First-principles data

Q: What does r2SCAN+rVV10 give for the (100) surface of MgB3O3(OH)5·5H2O (space group P-1)?
A: The surface energy per unit area is 0.42 J/m2.